Simulation summary

SOGGA predicts that CaTa2O6 (calcium metatantalate) (space group P4/mmm, tetragonal) has a frequency of the lowest Γ-point optical mode (negative values denote imaginary frequencies) of -30.36 cm-1, an average high-frequency dielectric constant of 5.239, a polarization-averaged long-wavelength refractive index of 2.289 and a birefringence Δn (ne − no) of -0.004. LDA predicts that KBaSF (space group P4/nmm) has a frequency of the lowest Γ-point optical mode (negative values denote imaginary frequencies) of 56.67 cm-1, an average high-frequency dielectric constant of 3.845, a polarization-averaged long-wavelength refractive index of 1.961 and a birefringence Δn (ne − no) of -0.069. HSE06 gives AlMn2Si (space group I4mm, tetragonal) a frequency of the lowest Γ-point optical mode (negative values denote imaginary frequencies) of 181.9 cm-1. HSE03 predicts that InAg4La (space group Cmmm, orthorhombic) has a frequency of the lowest Γ-point optical mode (negative values denote imaginary frequencies) of 36.33 cm-1. r2SCAN gives PdV2BaO8 (space group P-3, trigonal) (biaxially strained by +2% in the (11-20) plane) a frequency of the lowest Γ-point optical mode (negative values denote imaginary frequencies) of 66.58 cm-1, an average high-frequency dielectric constant of 5.165 and a polarization-averaged long-wavelength refractive index of 2.273. r2SCAN+D4 gives KInO2 (space group P63/mmc) (+2% biaxial strain in the (11-20) plane, other dimensions held) a frequency of the lowest Γ-point optical mode (negative values denote imaginary frequencies) of 48.80 cm-1, an average high-frequency dielectric constant of 3.616 and a polarization-averaged long-wavelength refractive index of 1.902. PBEsol gives AlAg2BS4 (space group I-4, tetragonal) (biaxially strained by -1.5% in the (001) plane) a frequency of the lowest Γ-point optical mode (negative values denote imaginary frequencies) of 36.32 cm-1, an average high-frequency dielectric constant of 7.095, a polarization-averaged long-wavelength refractive index of 2.664 and a birefringence Δn (ne − no) of -0.073. r2SCAN predicts that W2TaHfSi2 (space group Fmm2, orthorhombic) has a frequency of the lowest Γ-point optical mode (negative values denote imaginary frequencies) of 90.38 cm-1. PET-OMat-S (machine-learned potential) gives BaPbTe2 (space group R-3m) a frequency of the lowest Γ-point optical mode (negative values denote imaginary frequencies) of 41.52 cm-1. SevenNet-0+D3(BJ) (machine-learned potential) predicts that ThOHBr (space group R-3m, rhombohedral) (at the lattice parameters of ThOHCl) has a frequency of the lowest Γ-point optical mode (negative values denote imaginary frequencies) of 55.60 cm-1. r2SCAN predicts that ilmenite-type sodium niobium oxide (space group R-3, rhombohedral) has a frequency of the lowest Γ-point optical mode (negative values denote imaginary frequencies) of 165.3 cm-1, an average high-frequency dielectric constant of 3.746, a polarization-averaged long-wavelength refractive index of 1.935 and a birefringence Δn (ne − no) of -0.385. r2SCAN gives monoclinic copper germanium sulfide (+1.5% biaxial strain in (001), no Poisson relaxation) a frequency of the lowest Γ-point optical mode (negative values denote imaginary frequencies) of 66.47 cm-1. r2SCAN gives wurtzite-derived Mg2PN3 (+1% strain applied along the [001] axis) a frequency of the lowest Γ-point optical mode (negative values denote imaginary frequencies) of 237.4 cm-1, an average high-frequency dielectric constant of 3.973 and a polarization-averaged long-wavelength refractive index of 1.993. MACE-MPA-0 (machine-learned potential) predicts that La2MnCoSi6 (space group Amm2) (-0.75% biaxial strain in the (001) plane) has a frequency of the lowest Γ-point optical mode (negative values denote imaginary frequencies) of 94.38 cm-1. HSE06 gives HfRhSi2 (space group Pmn21) a frequency of the lowest Γ-point optical mode (negative values denote imaginary frequencies) of 90.68 cm-1. r2SCAN predicts that Cd3Zn2S5 (space group I-4m2) has a frequency of the lowest Γ-point optical mode (negative values denote imaginary frequencies) of 43.73 cm-1, a mean κ_lat (T = 300 K) of 9.699 W/(m K), a phonon thermal conductivity perpendicular to the c-axis at 300 K of 10.73 W/(m K) and an average κL at 300 K (isotopically pure) of 10.16 W/(m K). PBEsol predicts that A-type yttria (space group P-3m1, trigonal) (biaxially strained by +1.6% in the (0001) plane) has a frequency of the lowest Γ-point optical mode (negative values denote imaginary frequencies) of 140.2 cm-1, an average high-frequency dielectric constant of 4.520, a polarization-averaged long-wavelength refractive index of 2.126 and a birefringence Δn (ne − no) of -0.026. Experiment gives unstrained Y2O3 (Ia-3) an electronic permittivity of 3.7 (square of refractive index) and a refractive index of 1.92 (mean index). PET-OMat-S (machine-learned potential) gives RhFeHf2 (space group P4/mmm, tetragonal) a frequency of the lowest Γ-point optical mode (negative values denote imaginary frequencies) of 78.65 cm-1. PBEsol gives Al2SrTe4 (space group I422, tetragonal) (biaxially strained by -1.5% in the (001) plane) a frequency of the lowest Γ-point optical mode (negative values denote imaginary frequencies) of 37.55 cm-1, an average high-frequency dielectric constant of 8.309 and a polarization-averaged long-wavelength refractive index of 2.882. PBEsol predicts that LiLa2AuO2Se2 (space group P-4m2) (+0.8% biaxial strain in the (001) plane) has a frequency of the lowest Γ-point optical mode (negative values denote imaginary frequencies) of 33.84 cm-1. PBEsol gives PtMn5 (space group Cmmm, orthorhombic) (remark: doubtful) a frequency of the lowest Γ-point optical mode (negative values denote imaginary frequencies) of 137.3 cm-1. PBEsol gives Mg2SiO4 (magnesium orthosilicate) (space group Cmc21, orthorhombic) a frequency of the lowest Γ-point optical mode (negative values denote imaginary frequencies) of 99.15 cm-1, an average high-frequency dielectric constant of 3.324 and a polarization-averaged long-wavelength refractive index of 1.823. Measurements on Mg2SiO4 (forsterite) find a refractive index of 1.67 (at 589 nm, single value for birefringent crystal). HSE06 gives chalcopyrite copper indium sulfide (space group I-42d, tetragonal) (biaxially strained by +2% in the (001) plane) a frequency of the lowest Γ-point optical mode (negative values denote imaginary frequencies) of 70.50 cm-1. PET-OMAD-S+D3(BJ) (machine-learned potential) gives BF2 (space group P21/c, monoclinic) (under 4 GPa) a frequency of the lowest Γ-point optical mode (negative values denote imaginary frequencies) of 89.50 cm-1.